Mg$_2$CdZnO$_4$ (P4mm, tetragonal) was studied in BLYP, where its unit cell volume equals 92.19 Å³ and its number of formula units Z equals 1.

Within r2SCAN+U+rVV10, RbMgFe$_2$Br$_8$ (P1, triclinic) is found to have a cell volume V of 361.4 Å³ and a number of formula units Z of 1.

LiAcSb2Se (I4/mmm) was studied in r2SCAN+rVV10, where its volume of the conventional unit cell equals 532.6 Å³ and its number of formula units Z equals 4.

SrIr$_2$Si$_2$ (I4/mmm, tetragonal) was studied in hybrid DFT (HSE06), where its unit-cell volume (Z = 2) equals 176.2 Å³.

Within PET-OMAD-S (machine-learned potential), Ga$_2$Al$_5$ (C2/m, monoclinic) is found to have a conventional cell volume of 230.1 Å³ and a number of atoms in the cell of 14.

Cs$_2$Al$_2$Sb$_2$O$_7$ (P-3m1, trigonal) was studied in DFT (r2SCAN), where its unit cell volume (Z = 1) equals 254.4 Å³.

Within MACE-MPA-0 (machine-learned potential), Sc4PtNi2Ge (R-3m) is found to have a volume of the conventional unit cell (hexagonal axes) of 410.7 Å³ and a number of atoms in the cell of 24.

CdMnTe$_2$ (R3m, rhombohedral) was studied in r2SCAN+rVV10, where its unit cell volume (hexagonal axes) equals 393.0 Å³ and its number of formula units Z equals 3.

IrGa$_2$Sn (Cmcm, orthorhombic) was studied in DFT (r2SCAN), where its cell volume V (16 atoms) equals 283.7 Å³.

Within LAK, indium fluoride (InF$_3$) (R-3c, rhombohedral) is found to have a unit cell volume (hexagonal axes) of 346.3 Å³, a number of formula units Z of 6 and a volume per atom of 14.43 Å³.

YIr$_4$Sn$_6$ (I-42m, tetragonal) was studied in DFT (r2SCAN), where its volume of the conventional unit cell (22 atoms) equals 472.3 Å³.

bcc indium was studied in WC, where its cell volume equals 51.61 Å³ and its number of atoms in the cell equals 2.

MnFe2ZnN (P4/mmm) was studied in DFT (PBEsol), where its unit cell volume equals 50.90 Å³, its number of formula units Z equals 1 and its volume per atom equals 10.18 Å³.

ScNbN$_2$Br$_2$ (Pmm2, orthorhombic) was studied in PBE+D3(BJ), where its unit cell volume (6 atoms) equals 119.2 Å³.

Within DFT (r2SCAN), Ti$_{17}$O$_{32}$ (C2/m, monoclinic) is found to have a unit cell volume of 1106 Å³ and a number of atoms in the cell of 98.

CdZnS2 (P3m1) was studied in Stillinger-Weber (force field), where its volume of the unit cell equals 88.64 Å³, its number of formula units Z equals 1 and its volume per atom equals 22.16 Å³.

Within r2SCAN+rVV10, SrGaHfN3 (Cmcm) is found to have a volume of the unit cell of 338.4 Å³, a number of atoms in the cell of 24 and a volume per atom of 14.10 Å³.

Ag2HgSiSeS3 (Pmn21) was studied in DFT (r2SCAN), where its volume of the conventional unit cell equals 369.6 Å³, its number of formula units Z equals 2 and its volume per atom equals 23.10 Å³.

Within PET-OMAD-S (machine-learned potential), CaGa$_2$P$_2$ (P6$_3$/mmc, hexagonal) is found to have a unit-cell volume (10 atoms) of 205.4 Å³.

silicon (Si) (Ia-3, cubic) was studied in SCC-DFTB (tight binding), where its conventional cell volume equals 296.3 Å³ and its number of atoms in the cell equals 16.

Pb2Si (P3m1) was studied in DFT (r2SCAN), where its volume of the conventional unit cell equals 202.2 Å³, its number of formula units Z equals 2 and its volume per atom equals 33.71 Å³.

C10H10AuClN2S2 (C2/c) was studied in r2SCAN+rVV10, where its unit cell volume equals 1227 Å³ and its number of atoms in the cell equals 104.

Within DFT (r2SCAN), Fe$_3$ZnC (R-3m, rhombohedral) is found to have a volume of the conventional unit cell (hexagonal axes, Z = 3) of 169.9 Å³ and a volume per atom of 11.33 Å³.

Within hybrid DFT (HSE06), KC$_2$N$_2$I (C2/m, monoclinic) is found to have a unit cell volume of 323.1 Å³ and a number of formula units Z of 2.

Cu2CrS4 (P-42m) was studied in rVV10, where its unit cell volume (7 atoms) equals 143.3 Å³.

Within DFT (PBE), Pt (I4/mmm) is found to have a unit cell volume of 31.58 Å³ and a number of atoms in the cell of 2.

Ru$_3$CuGa$_4$ (R-3m, rhombohedral) was studied in DFT (PBEsol), where its unit-cell volume (hexagonal axes) equals 320.2 Å³ and its number of formula units Z equals 3.

BaSrTi2O6 (P4/mmm) was studied in PET-MAD-S 1.6 (machine-learned potential), where its unit-cell volume (10 atoms) equals 123.3 Å³.

lanthanum oxyfluoride (LaOF) (F-43m, cubic) was studied in OFR2, where its unit-cell volume (12 atoms) equals 184.3 Å³.

CdZnTe$_2$ (P-4m2, tetragonal) was studied in DFT (PBEsol), where its unit-cell volume equals 122.8 Å³, its number of formula units Z equals 1 and its volume per atom equals 30.71 Å³.

Within PET-OMat-S (machine-learned potential), WV$_2$C (Cmcm, orthorhombic) is found to have a cell volume V of 183.3 Å³ and a number of formula units Z of 4.

CaMgO2 (R-3m) was studied in DFT (r2SCAN), where its volume of the unit cell (hexagonal axes) equals 137.9 Å³ and its number of atoms in the cell equals 12.